{"formula": "Mg2SnGeN4", "sg": "Pmn21", "case": "C on N's site, site 4b at 0.23 0.82 0.11", "xc": "DD-RSH-CAM", "transition level above valence band (+3/+2) [eV]": 0.66, "transition level below conduction band (+3/+2) [eV]": 2.63, "transition level above valence band (0/-1) [eV]": 2.32, "transition level below conduction band (0/-1) [eV]": 0.97}
{"formula": "non-crystalline Y40O60", "case": "Zr-for-Y substitution (Zr_Y), site average", "xc": "HSE06", "remark": "this method failed its lab check; a learned potential made the glass", "transition level above valence band (+1/0) [eV]": 4.83, "transition level below conduction band (+1/0) [eV]": 0.37, "transition level above valence band (0/-1) [eV]": 4.71, "transition level below conduction band (0/-1) [eV]": 0.49}
{"formula": "Ba4TiSb4", "sg": "P4_2/nmc, #137", "case": "Nb-for-Ti substitution (Nb_Ti)", "xc": "r2SCAN+rVV10 with HSE06 band edges", "remark": "further charges may be stable", "transition level above valence band (+1/0) [eV]": 0.88, "transition level below conduction band (+1/0) [eV]": 0.20}
{"formula": "K2LiInAs2", "sg": "Cmce, #64", "case": "C-for-As substitution (C_As), on the 8e position, fractional coordinates 0.25, 0.4, 0.25", "xc": "r2SCAN+rVV10 with HSE06 band edges", "transition level above valence band (+1/0) [eV]": 0.06, "transition level below conduction band (+1/0) [eV]": 1.36, "transition level above valence band (0/-1) [eV]": 0.70, "transition level below conduction band (0/-1) [eV]": 0.72}
{"formula": "In3AsSe6", "sg": "P-1", "case": "Se vacancy, site 2i at 0.26 0.95 0.09", "xc": "HSE06", "remark": "further charges may be stable", "transition level above valence band (+2/0) [eV]": 0.98, "transition level below conduction band (+2/0) [eV]": 0.43}
{"formula": "non-crystalline Al40O60", "case": "Ag-for-Al substitution (Ag_Al), site average", "xc": "HSE06", "remark": "this method failed its lab check; a learned potential made the glass", "transition level above valence band (0/-1) [eV]": 1.93, "transition level below conduction band (0/-1) [eV]": 3.53, "transition level above valence band (-1/-2) [eV]": 2.35, "transition level below conduction band (-1/-2) [eV]": 3.11, "transition level above valence band (0/-2) [eV]": 2.14, "transition level below conduction band (0/-2) [eV]": 3.32}
{"formula": "HfO2", "sg": "Pca21", "case": "Al on Hf's site next to Sr on Hf's site", "xc": "r²SCAN", "remark": "the host may rearrange around Al_Hf–Sr_Hf(-1)", "transition level above valence band (-1/-3) [eV]": 1.01}
{"formula": "galena (lead sulphide)", "sg": "Fm-3m, #225", "case": "S vacancy (V_S)", "xc": "DD-RSH-CAM", "remark": "further charges may be stable", "transition level above valence band (+2/+1) [eV]": 0.57, "transition level below conduction band (+2/+1) [eV]": 0.00, "transition level above valence band (+1/0) [eV]": 0.57, "transition level below conduction band (+1/0) [eV]": 0.00}
{"formula": "zircon-type holmium(III) arsenate", "case": "N-for-O substitution (N_O)", "xc": "r2SCAN with HSE06 band edges", "remark": "4f levels left out", "transition level above valence band (0/-1) [eV]": 2.94, "transition level below conduction band (0/-1) [eV]": 3.13}
{"formula": "beta-gallia", "sg": "C2/m, #12", "case": "pair made of a N-for-O substitution and a Sn-for-Ga substitution (N_O–Sn_Ga)", "xc": "r²SCAN", "transition level above valence band (+2/+1) [eV]": 0.08, "transition level above valence band (+1/0) [eV]": 0.97}
{"formula": "Sr2BiV3O11", "sg": "P-1, #2", "case": "Sn-for-Bi substitution (Sn_Bi)", "xc": "DD-RSH-CAM", "transition level above valence band (+1/0) [eV]": 2.81, "transition level below conduction band (+1/0) [eV]": 2.60}
{"formula": "SrAl2Sb2O7", "sg": "R32", "case": "O vacancy, site 18f at -0.0 0.61 0.07", "xc": "r2SCAN with HSE06 band edges", "remark": "further charges may be stable", "transition level above valence band (+2/+1) [eV]": 1.56, "transition level below conduction band (+2/+1) [eV]": 2.82, "transition level above valence band (+1/0) [eV]": 1.76, "transition level below conduction band (+1/0) [eV]": 2.62}